Calculated properties

tetragonal Rh2CrSb (space group I4/mmm) by DFT (r2SCAN) -> absorptive part of the interband relative permittivity at 0.5 eV 30, absorptive part of the interband relative permittivity at 0.75 eV 38, absorptive part of the interband relative permittivity at 1 eV 41, absorptive part of the interband relative permittivity at 1.25 eV 38, absorptive part of the interband relative permittivity at 1.5 eV 33, absorptive part of the interband relative permittivity at 2 eV 31